First-principles data

Zn₃TiGe₂O₉ (space group #147)
functional: r2SCAN+rVV10
electron effective mass for density of states calculations: 0.83 m0
m*_DOS,h: 13.60 m0
minimum interband spacing to the next-higher band over near-edge electron states: 0.15 eV
m*_e along the lightest axis: 0.64 m0
electron effective mass in the heaviest direction: 2.84 m0
magnitude of the exchange splitting of the conduction band edge: 0.00 eV